DFT results

HSE06 predicts that FeAu in P4/nmm (remark: without LO-TO splitting) has a highest-frequency Γ mode without LO–TO splitting of 240 1/cm.
r²SCAN predicts that nickel titanium sulfide (NiTi4S8) in C2/m (remark: without LO-TO splitting) has a highest-frequency Γ mode without LO–TO splitting of 398 1/cm.